Computed values

intermetallic SrNiPtAl5 [Imm2] by DFT-r2SCAN → dNN(Ni–Al) 2.26 Å, dNN(Pt–Al) 2.41 Å, dNN(Sr–Ni) 3.32 Å
La2PtIn8 [P4/mmm] by DFT-r2SCAN → dNN(Pt–In) 2.81 Å, nearest-neighbour In–In distance 2.99 Å, dNN(La–In) 3.31 Å